According to r²SCAN+rVV10, a CdP2(110)/RbLuO2(0001) stack has an interface separation energy of 0.330 J m⁻², a shortest nearest-neighbor distance across the interface of 3.38 Å and an interface dipole Δ of 3.26 eV.
According to r2SCAN, Zn8N8H16ClF7 (space group P1) has an ε_∞ of 2.65, a minimum optical phonon frequency at q = 0 of 49 cm⁻¹, a wavenumber of the highest vibrational mode at the Brillouin zone center with TO–LO splitting of 3533 cm⁻¹ and an average polar-mode frequency ⟨ω⟩ of 112 cm⁻¹.
At the r2SCAN level, Au2CaS2 (space group I41/amd) shows a V_zz at the Ca nucleus of -0.55 ×10²¹ V/m², a (V_xx − V_yy)/V_zz at the Ca site of 0.00, an absolute value of the nuclear quadrupole coupling constant of calcium of 0.538 MHz, a highest pure quadrupole resonance frequency of calcium of 0.115 MHz, a V_zz at the S nucleus of -7.46 ×10²¹ V/m² and a (V_xx − V_yy)/V_zz at the S site of 0.39.
According to r2SCAN, ruthenium-99 Mössbauer spectra of Ru5WSc2Si2 (space group P4/mbm) has an average isomer shift relative to Ru metal of -0.23 mm/s.
At the HSE06 level, AlInBP3 (space group Pmn21) (remark: doubtful: it includes the strain energy of another functional's geometry) shows a ΔH_f of -0.3 eV per atom.
At the HSE06 level, La on Ti's site in tetragonal BaTiO3 (space group P4mm) (remark: further charges may be stable; By its imaginary polar vibration the perfect crystal would distort at 0 K, and these numbers are for the undistorted form) shows a FWHM at 300 K of the luminescence from electron capture by a centre of charge 0 of 0.70 eV.
According to r²SCAN+rVV10, Y4Bi3 (space group I-43d) has an average volume of yttrium atoms by Bader partitioning of 19.0 Å^3 and an average volume of bismuth atoms by Bader partitioning of 43.1 Å^3.
At the r2SCAN level, AlTaGe (space group C2/c) shows a number of electrons in occupied 4p states per Ge atom of 2.7 and an occupied Ge 4p band centre relative to E_F of -3.89 eV.
According to r2SCAN, In2ZnS2Se2 (space group P1) has a low-frequency dielectric constant of 10.
According to r2SCAN, RuCs2O2F4 (space group C2/m) has a ΔH_f of -2.2 eV per atom.
According to r²SCAN with HSE06's shift, amorphous 75.6ZnO·20.7MgO·3.6In2O3 (remark: a learned potential made the glass) has a refractive index at 633 nm of 1.997.
According to r2SCAN, K2InCr2HfSe8 (space group C2/m) has a ΔH_f of -1.1 eV per atom.
At the r2SCAN level, MgPtGa2 (space group Cmcm) shows a hyperbolic spectral bandwidth Δ(ħω) of 0.00 eV and an average interband ε₂ between 800 and 2500 nm of 31.
According to r²SCAN with HSE06 band edges, Ca on Sc's site in CaSc2O4 (space group Fd-3m) (remark: further charges may be stable) has a 0–0 transition energy for electron capture starting from charge state 0 of 4.72 eV, a Franck–Condon shift for electron capture at charge 0 of 0.98 eV, an average phonon energy for electron capture in charge state 0 of 57 meV, a lower bound on the Huang–Rhys factor S for electron capture in charge state 0 of 17.1, a classical electron capture barrier for charge state 0 of 3.58 eV and a PL band maximum ħω_max for radiative capture of a CBM electron in charge state 0 of 3.75 eV.
At the r2SCAN level, Ca2Au3As (space group Fmmm) shows a real relative permittivity (n² − k²) at 633 nm of -0.99 and an imaginary part of the dielectric function at 633 nm of 14.
According to r2SCAN, ZrCaO3 (space group R-3) has a highest phonon frequency ω_max of 695 cm⁻¹, a highest zone-center longitudinal optical phonon frequency of 695 cm⁻¹, a mean phonon frequency of 340 cm⁻¹, a Debye temperature from the mean lattice vibrational frequency of 651 K, a maximum phonon gap width Δω_max of 0 cm⁻¹ and a zero-point energy (ZPE) of 63.2 meV/atom.
At the r²SCAN+rVV10 level, CdTl2SiSe4 (space group I-42m) shows an electron effective mass for density of states calculations of 0.44 m₀, an electron effective density of states (Nc) at 300 K of 7.3e+18 cm⁻³, an energy separation to the next conduction band of 1.61 eV, a m_h of 0.68 m₀, a density-of-states mass m_d* for holes of 1.3 m₀ and an effective density of states in the valence band at 300 K of 3.9e+19 cm⁻³.
At the PBEsol+DMFT at 600 K level, Ba3Mn2RuO9 (space group R3m) shows a minimum of the magnetic-ion character at the VBM and at the CBM (DMFT, 0 if gapless or if the gap is set by a wide band) of 60 %.
According to HSE06, TiS2O8 (space group R3) has an ε_∞ of 3.14, a refractive index (RI) of 1.77, a birefringence of 0.017, a R (below E_g) of 0.078 and a high-frequency polarizability α_∞ of 14.7 Å³ per formula unit.
According to r²SCAN+rVV10, CrPd2O6 (space group P-1) has a formation energy relative to the convex hull of 127 meV/atom, an atomization energy per atom of 4.26 eV per atom and a calculated density of 5.97 g/cm3.
According to r2SCAN, Ti11Sb5 (space group I422) has a magnetization M of 0.0 μB/atom.
At the r2SCAN level, SnEu2Sr2F10 (space group I4/mmm) shows a m(Eu) of 6.74 μ_B.
According to r2SCAN, TiLuO3Cl (space group C2/m) (at T = 300 K) has a frequency below which phonons contribute 50% of κ_L of 55 cm⁻¹ and a frequency below which phonons contribute 90% of κ_L of 328 cm⁻¹.
According to r²SCAN + SOC, positive charge carriers (holes) in stannite SnHgCu2Se4 (space group I-42m) (remark: The undoped crystal's own electrons and holes change the coefficient by 10 μV/K or more up to 10¹⁹ per cm³ at 300 K, up to 10²⁰ at 600 K and up to 10²⁰ at 900 K, and the second set's often at heavier doping and lower temperature too. Those values, of which some even have their sign reversed, hang on the gap, and on giving electrons and holes the same relaxation time. r2SCAN can close a real gap) has a (PF/τ)_max (300 K, abs(S) ≥ 100 μV/K) of 12 ×10¹⁰ W/(m K² s).
At the LDA level, Xe (space group Im-3m) shows a V/N of 50 Å3/atom.
At the optB88-vdW level, HfSTe (space group R-3m) (remark: doubtful: it includes the strain energy of another functional's geometry) shows a ΔH_f of -1.3 eV per atom.
According to HSE06, Ag3Pt2Sr (space group P6/mmm) (remark: without LO-TO splitting) has a highest-frequency Γ mode without LO–TO splitting of 219 cm⁻¹.
According to r²SCAN with HSE06 band edges, the B_{Si} defect in CaSiB2O6 (space group R-3) (remark: further charges may be stable) has a (2+/3+) triple donor level above the valence band of 0.51 eV, a (2+/3+) triple donor level below the conduction band of 7.34 eV, a (+/2+) double donor level above the valence band of 1.56 eV, a (+/2+) double donor level below the conduction band of 6.29 eV, a (-/+) transition level above the valence band of 2.15 eV and a (-/+) transition level below the conduction band of 5.70 eV.
At the r2SCAN level, TaPu2Na3N6 (space group C2/m) shows a calculated density of 8.34 g/cm3.
According to r²SCAN+U, Mn2Fe3VP6O24 (space group R3) has a V_zz at the V nucleus of 0.54 ×10²¹ V/m², a (V_xx − V_yy)/V_zz at the V site of 0.00, an absolute value of the nuclear quadrupole coupling constant of vanadium of 0.684 MHz and a highest pure quadrupole resonance frequency of vanadium of 0.147 MHz.
According to r2SCAN, RuSbTe (space group Pmn21) has a luminous transmittance T_lum for a 10 nm thin film of 27 %, a hyperbolic spectral bandwidth Δ(ħω) of 0.00 eV and an average interband ε₂ between 800 and 2500 nm of 6.4.
According to r2SCAN, Ti2Fe (space group I4/mcm) has a maximum local magnetic moment of 1.90 μ_B, a magnetization of 0.17 T and a Fermi-level spin polarization magnitude of 11 %.